OsSiTe (P21/c) was studied in HSE06, on the structure from r²SCAN+rVV10, where its high-frequency dielectric constant (HSE06) equals 15.34.
Within HSE06, on the structure from r²SCAN, chalcopyrite lithium gallium ditelluride (I-42d) is found to have a high-frequency dielectric constant (HSE06) of 6.39.
ZnSiSb2 (I-42d) was studied in HSE06, on the structure from r²SCANh, where its high-frequency dielectric constant (HSE06) equals 12.88.
Sc2TiO5 (Cmc21) was studied in HSE06, on the structure from r²SCAN, where its high-frequency dielectric constant (HSE06) equals 4.03.